r2SCAN+rVV10 run on ordered Rb0.5K0.5RuS2 (C2) finished: formation enthalpy = -0.8 eV atom⁻¹
r2SCAN+rVV10 run on C14H4S12 (P-1) (remark: doubtful: it includes the strain energy of another functional's geometry) finished: formation enthalpy = 0.2 eV atom⁻¹